Calculated properties

LiAcSbH (P3m1) was studied in MACE-MPA-0 (machine-learned potential), where its volume of the unit cell (4 atoms) equals 84.39 Å³.
In2GaSb3 (I-4m2) was studied in DFT (r2SCAN), where its volume of the unit cell (Z = 2) equals 397.0 Å³.
HfZr3Al2 (P-3m1) was studied in DFT-PBEsol, where its volume of the unit cell (6 atoms) equals 118.8 Å³ and its volume per atom equals 19.80 Å³.
Within MACE-MPA-0 (machine-learned potential), ScAg₂O₄ (I4₁/a) is found to have a volume of the unit cell (28 atoms) of 330.0 Å³ and a volume per atom of 11.79 Å³.
Within hybrid DFT (HSE06), LaPbO (P4/nmm) is found to have a volume of the unit cell (6 atoms) of 145.0 Å³ and a volume per atom of 24.17 Å³.
Within DFT-PBEsol, Si₃Ge (P3m1) is found to have a volume of the unit cell of 82.38 Å³ and a number of formula units Z of 1.
Within DFT-PBEsol, AgZn₂InO₄ (I4̄2m) is found to have a volume of the unit cell (16 atoms) of 218.4 Å³.
ScAs₂S₂ (R3̄m) was studied in rev-vdW-DF2, where its volume of the unit cell (hexagonal axes) equals 310.7 Å³ and its number of atoms in the cell equals 15.
Within r²SCAN+rVV10, Rb2SrMgI6 (R-3) is found to have a volume of the unit cell (hexagonal axes) of 1286 Å³ and a number of atoms in the cell of 30.
Within DFT-PBE, T2-MgAl2C2 (P-3m1) is found to have a volume of the unit cell of 57.89 Å³, a number of atoms in the cell of 5 and a volume per atom of 11.58 Å³.
Within vdW-DF2, CaMg₃Hf₄Co₆ (Pm) is found to have a volume of the unit cell (Z = 1) of 247.3 Å³.
Au4AgCuAl2 (R-3m) was studied in EAM (force field), where its volume of the unit cell (hexagonal axes) equals 398.2 Å³ and its number of atoms in the cell equals 24.